MnPt(001) deposited on GaAs(100)
functional: r2SCAN+rVV10 with HSE06 band edges
remark: this method failed a lab check: a barrier's change between two metals on one substrate
electron Schottky barrier: 1.05 eV
hole Schottky barrier: 0.260 eV